crystal  space group  method  result
orthorhombic Y$_{2}$Ga$_{3}$Ge$_{3}$ (yttrium gallium germanide)  Amm2  r2SCAN+rVV10  volume of the unit cell 330.9 Å³; number of atoms in the cell 16; volume per atom 20.68 Å³
monoclinic Lu$_{5}$CdSc$_{5}$SiO$_{18}$  Pc  r2SCAN0  volume of the unit cell (Z = 2) 745.8 Å³; volume per atom 12.43 Å³
VNb2CN2  C2  DFT-PBEsol  volume of the unit cell (Z = 2) 121.7 Å³
rock-salt TiN  Fm-3m  revPBE  volume of the unit cell (8 atoms) 78.12 Å³